DFT results

Q: What does GW (G0W0@r2SCAN) give for monoclinic ordered In0.6Al0.4P0.2Sb0.8 (C2)?
A: The calculated smallest direct gap is 1.253 eV.

Task: estimate the HSE06 + SOC result for holes in Sr3GeS4 (Pmn21).
Answer: Seebeck coefficient at 300 K and a carrier concentration of 1e+18 cm⁻³ 512 uV/K, Seebeck coefficient at 300 K and a carrier concentration of 1e+19 cm⁻³ 316 uV/K, Seebeck coefficient at 300 K and a carrier concentration of 1e+20 cm⁻³ 138 uV/K and Seebeck coefficient at 300 K and a carrier concentration of 1e+21 cm⁻³ 26 uV/K

Q: What does r2SCAN+U+rVV10 give for monoclinic Ca2Cl8MnSn (P2/m)?
A: The magnitude of m_s(Mn) with SOC is 4.51 μB.

Q: What does revPBE give for monazite-type lead chromate (remark: it relaxed far from the starting structure)?
A: The C33 is 37.0 GPa, the C44 is 14.3 GPa and the C66 is 14.7 GPa.